amorphous Ni50Ti28N22; r2SCAN meta-GGA (remark: a learned potential made the glass; the alloy has partly unmixed; some cells are partly ordered); DOS(EF) 0.69 per eV per atom; bare linear-in-T coefficient of the electronic specific heat 1.9 ×10⁻⁴ k_B/K per atom
monoclinic NbMoGe₄ (C2/m); r2SCAN meta-GGA; E_hull 65 meV atom⁻¹; cohesive energy 4.77 eV/atom; Fermi-level density of states 0.30 per eV per atom; Sommerfeld constant without mass enhancement 4.26 mJ/(mol K²); mass per unit volume 8.48 g/cm^3